When C16H14N2O (P21/m) is calculated with r²SCAN+rVV10, the cell volume (66 atoms) is 614.5 Å³ and the volume per atom is 9.310 Å³. We ran r²SCAN on GaNSc3 (Pm-3m, #221) and found that its cell volume is 83.40 Å³, its number of atoms in the cell is 5 and its volume per atom is 16.68 Å³. We ran r²SCAN on AgF (Cmcm, #63) and found that its cell volume is 112.4 Å³ and its number of atoms in the cell is 8. When Sc2Tc3Fe (P63/mmc) is calculated with r²SCAN, the cell volume (Z = 2) is 195.6 Å³ and the volume per atom is 16.30 Å³. When GeSi2 (Pmna, #53) is calculated with r²SCAN, the cell volume (12 atoms) is 251.3 Å³ and the volume per atom is 20.94 Å³. We ran HSE on Al4LuNb2 (I4/mmm, #139) and found that its cell volume (Z = 2) is 254.2 Å³. When F3OOs (Cmcm, #63) is calculated with rVV10, the cell volume is 241.1 Å³, the number of formula units Z is 4 and the volume per atom is 12.05 Å³. When Rb2Te3Zr (P21/c, #14) is calculated with r²SCAN+rVV10, the cell volume (Z = 4) is 911.0 Å³. We ran r²SCAN on CoK3O2 (P42/mnm, #136) and found that its cell volume is 255.7 Å³, its number of formula units Z is 2 and its volume per atom is 21.31 Å³. When Ti2Au3 (P4/nmm) is calculated with MACE-MPA-0 (machine-learned potential), the cell volume is 171.4 Å³ and the number of formula units Z is 2. When Zr6CuIn (Pm-3) is calculated with SCAN+rVV10, the cell volume is 167.4 Å³ and the number of formula units Z is 1. We ran GGA-PBEsol on CoNi3Ru2Si6 (P4mm, #99) and found that its cell volume is 142.1 Å³ and its number of formula units Z is 1. When In2Sb2Te5 (R-3m, #166) is calculated with r²SCAN+rVV10, the cell volume (hexagonal axes) is 926.4 Å³ and the number of atoms in the cell is 27. We ran r²SCAN+D3 on C15 Fe2Y (Fd-3m, #227) and found that its cell volume (Z = 8) is 391.7 Å³ and its volume per atom is 16.32 Å³. When CoNi3 (P63/mmc) is calculated with GGA-PBE, the cell volume is 87.52 Å³, the number of atoms in the cell is 8 and the volume per atom is 10.94 Å³. We ran PBEsol+D3(BJ) on HgPbS2 (R-3m, #166) and found that its cell volume (hexagonal axes, Z = 3) is 264.9 Å³. When calcite-type BO3Sc is calculated with GGA-PBEsol, the cell volume (hexagonal axes) is 299.3 Å³ and the number of atoms in the cell is 30. We ran r²SCAN on Cd2Zn (Fm-3m, #225) and found that its cell volume is 257.6 Å³ and its number of atoms in the cell is 12. We ran r²SCAN on AlBr7Pb2 (P1, #1) and found that its cell volume (10 atoms) is 373.6 Å³. When Cu2MoO3 (P21/m, #11) is calculated with r²SCAN, the cell volume is 932.4 Å³ and the number of atoms in the cell is 72. When Bi2CoO5 (P1, #1) is calculated with r²SCAN+U+rVV10, the cell volume is 419.5 Å³, the number of formula units Z is 4 and the volume per atom is 13.11 Å³. When BaCaH2O2At2 (Cm) is calculated with r²SCAN, the cell volume is 410.7 Å³ and the number of atoms in the cell is 16. We ran r²SCAN on Pb3Pd2Y12 (I4/mmm, #139) and found that its cell volume (Z = 2) is 987.7 Å³. When ordered Mg0.25Hg0.75S (I-42m, #121) is calculated with r²SCAN+rVV10, the cell volume is 396.0 Å³ and the number of atoms in the cell is 16.